Computed values

| formula | symmetry | theory | volume of the unit cell (Z = 1) [Å³] |
|---|---|---|---|
| Fe-Pd-Ni-Al compound FePd3Ni3Al | #115 | EAM (force field) | 107.1 |